Computed values

Task: estimate the DFT-r2SCAN result for ε-NbN in P63/mmc.
Answer: E_f -1.09 eV atom⁻¹
Measurements on NbN (phase not stated) find a formation enthalpy of -237.42 kJ/mol (298 K).

Task: estimate the DFT-r2SCAN result for the tantalum tungsten silicide Ta3WSi2 in No. 42.
Answer: G 118 GPa and Young's modulus E 304 GPa

Task: estimate the DFT-r2SCAN result for the titanium nickel phosphide Ti2NiP5 in No. 62.
Answer: G 102 GPa, Young's modulus E 247 GPa, transverse contraction ratio 0.21, density 4.48 g/cm³, bulk modulus under hydrostatic loading 144 GPa and universal elastic anisotropy (A_U) 0.07

Q: What does rev-vdW-DF2 give for Ni3PdTi2HfAs4 in No. 6 (remark: doubtful: it includes the strain energy of another functional's geometry)?
A: The E_f is -0.71 eV atom⁻¹.

Q: What does DFT-r2SCAN give for SnBa2S3F2 in No. 62 (T = 600 K)?
A: The lattice thermal conductivity is 1.3 W m⁻¹ K⁻¹, the k_L (no isotope scattering) is 1.3 W m⁻¹ K⁻¹, the lattice thermal conductivity including grain-boundary scattering (100 nm grains) is 1.0 W m⁻¹ K⁻¹, the lattice thermal diffusivity α_L is 0.76 mm²/s, the constant-volume volumetric heat capacity ρc_v is 1.69 MJ/(m³ K) and the C_v-weighted anharmonic phonon linewidth as % of frequency is 4.9.

Task: estimate the r²SCAN+rVV10 result for CaSb2F12 in No. 2.
Answer: distance to the convex hull 0.0 meV atom⁻¹, cohesive energy of the solid 4.11 eV atom⁻¹, density 3.99 g/cm³ and formation enthalpy with spin-orbit coupling -2.876 eV atom⁻¹

Q: What does DFT-r2SCAN give for Nd2Co2SiC in Immm?
A: The interband imaginary permittivity ε″ at 3 eV is 8.1 and the interband imaginary permittivity ε″ at 5 eV is 9.5.

Task: estimate the r²SCAN+rVV10 result for the rubidium sodium telluride RbNa5Te3 in No. 63.
Answer: mean net atomic charge of Rb from Bader analysis 0.80 e, mean net atomic charge of Na from Bader analysis 0.82 e and mean net atomic charge of Te from Bader analysis -1.63 e

Q: What does r²SCAN shifted to the HSE06 gap give for Cu5O8Se2Cl2 in No. 14?
A: The refractive index in the long-wavelength limit is 2.04, the clamped-ion dielectric permittivity ε(∞) is 4.16, the refractive index n (λ = 589 nm) is 2.13, the birefringence in the long-wavelength limit is 0.081, the Δn(589 nm) is 0.113 and the V-number is 13.

Q: What does DFT-r2SCAN give for the potassium rubidium thallium oxide KRbTl2O2 in No. 8?
A: The frequency of the lowest Γ-point optical mode (negative values denote imaginary frequencies) is 51.16 cm⁻¹, the ⟨ε_∞⟩ is 4.540 and the long-wavelength index of refraction (isotropic average) is 2.131.

Task: estimate the DFT-r2SCAN result for the thulium copper antimonide TmCuSb2 in No. 129.
Answer: bulk resistivity times mean free path along the axis where the product is largest 52.0 ×10⁻¹⁶ Ω m²

Q: What does r²SCAN+rVV10 give for C16H14O2S in No. 2?
A: The mean atomic volume is 9.6 Å^3/atom.

Task: estimate the r²SCAN+rVV10 result for Tl3ZrSnSe4I in P21.
Answer: magnetization M 0.00 μB per atom

Task: estimate the r²SCAN+rVV10 result for CaK2GeCl6 in No. 146.
Answer: in-plane electron effective mass m*_ab 1.3 mₑ and m_e*[001] 1.1 mₑ

Q: What does DFT-r2SCAN give for SrN in C2/m?
A: The DOS within ~0.4 eV of E_F is 0.450 states/eV per atom.

Task: estimate the r²SCANh result for Ruddlesden–Popper V2Sr3O7 in No. 139.
Answer: magnetization M 0.00 μB per atom

Q: What does DFT-r2SCAN give for TaNbInC in P-6m2?
A: The computed band-gap energy (incl. SOC) is 0.00 eV.

Task: estimate the DFT-r2SCAN result for the hafnium titanium nickel arsenide HfTi2Ni4As4 in No. 6.
Answer: DOS at E_F with SOC 0.18 per eV per atom

Task: estimate the r²SCAN+D3(BJ) result for Hf2VS2Se4 in P-3m1 (+1.6% uniaxial strain along [0001]).
Answer: magnetization M 0.12 μB per atom

Q: What does r²SCAN+U and PBEsol+U give for the barium cobalt niobium oxide Ba4Co3NbO12 in No. 1?
A: The static k value is 23.5.

Task: estimate the r²SCAN+rVV10 result for Na4NpO5 in I4/m.
Answer: B_0 63 GPa

Task: estimate the r²SCAN with HSE06 band edges result for Sc-site Mg (Mg_Sc) in scandium niobium oxide ScNbO4 in No. 30 (growth conditions giving the lowest defect formation energy).
Answer: charge-state 0 formation energy (E_F at the VB maximum) 1.77 eV and charge-state -1 formation energy (E_F at the VB maximum) 2.77 eV

Task: estimate the r²SCAN+rVV10 result for AlN2H6F3 in No. 12.
Answer: mean atomic volume 7.6 Å^3/atom

Task: estimate the DFT-r2SCAN result for the holmium ruthenium silicide Ho3Ru4Si12 in No. 64.
Answer: Fermi-level DOS projected onto Ho 5d orbitals (per eV per Ho atom) 0.29, Fermi-level DOS projected onto Ru 4d orbitals (per eV per Ru atom) 0.29 and Fermi-level DOS projected onto Si 3p orbitals (per eV per Si atom) 0.10